Simulation summary

According to r2SCAN+U, BiCoIrO6 (P42nm) (at 300 K) has a frequency at 50% cumulative lattice thermal conductivity of 60 cm^-1 and a frequency at 90% cumulative lattice thermal conductivity of 130 cm^-1.
At the r2SCAN+U level, AgNiCo3O8 (C2/m) shows a slope of ln(magnetic moment) vs. ln(volume) of 0.02 and an incompressibility K of 80.9 GPa.
According to HSE06+BSE, MgGeN2 (R-3m) (-3% biaxial strain in the (10-10) plane) has a n(589 nm) with excitonic effects of 2.441.
At the r2SCAN+SOC level, RbAuTe (Pmma) (remark: The undoped crystal's own electrons and holes change the coefficient by 10 μV/K or more up to 10¹⁸ per cm³ at 900 K, and the second set's often at heavier doping and lower temperature too. Those values hang on the gap, and on giving electrons and holes the same relaxation time. r2SCAN usually makes a gap too narrow. HSE06 gives these bands a gap of 1.40 eV) shows a ratio of a-axis electrical conductivity to relaxation time at 600 K without doping of 0.00045 ×10¹⁸ per Ω m s, a ratio of a-axis electrical conductivity to relaxation time at 900 K without doping of 0.026 ×10¹⁸ per Ω m s, a σ_bb/τ at zero doping and T = 600 K of 8.1e-05 ×10¹⁸ per Ω m s, a σ_bb/τ at zero doping and T = 900 K of 0.0045 ×10¹⁸ per Ω m s, an intrinsic electrical conductivity in the c direction divided by the relaxation time at 600 K of 9.1e-05 ×10¹⁸ per Ω m s and an intrinsic electrical conductivity in the c direction divided by the relaxation time at 900 K of 0.0056 ×10¹⁸ per Ω m s.
According to r2SCAN+rVV10, Ba2NiGa (R3m) has a theoretical band gap E_g of 0.00 eV.
At the r²SCAN level, RuO3 (P6322) shows a CIELAB lightness L* of 76, an a* (CIELAB colour) of 4, a CIELAB yellow-blue coordinate b* of -5 and a chroma C* of 7.
At the HSE level, Al replacing Hf (Al_{Hf}) in m-HfO2 (remark: shallow levels aren't counted) shows a lowest stable charge state of -1 e.
According to r²SCAN, Rb2NiPd2S4 (Fmmm) has a formation energy relative to the convex hull of 0.0 meV/atom, a cohesive energy per atom of 3.78 eV per atom and a ρ of 4.33 g/cm3.
At the r²SCAN level, CaY2CBi (P4/mmm) shows a mean Bader charge on calcium atoms of 1.32 e, a mean Bader charge on yttrium atoms of 1.57 e, a mean Bader charge on carbon atoms of -2.38 e and a mean Bader charge on bismuth atoms of -2.08 e.
At the HSE06+SOC level, CuAu2InO6 (C2/c) shows an intrinsic carrier concentration at 900 K of 1.2e+16 cm^-3.
At the HSE06+SOC level, negative charge carriers (e⁻) in Sr2CuZn2P3 (P63/mmc) shows a S at carrier concentration 1e+18 cm⁻³ and T = 300 K of -520 uV/K, a S at carrier concentration 1e+19 cm⁻³ and T = 300 K of -325 uV/K, a S at carrier concentration 1e+20 cm⁻³ and T = 300 K of -157 uV/K and a S at carrier concentration 1e+21 cm⁻³ and T = 300 K of -58 uV/K.
At the r²SCAN level, RuSi4P4 (P1) shows a mean linear thermal expansion coefficient at room temperature within the full quasi-harmonic approximation (r2SCAN) of 4.8 ppm/°C and a r²SCAN fraction of the positive part of CTE(300 K) compensated by modes with γ_i < 0 of 1 %.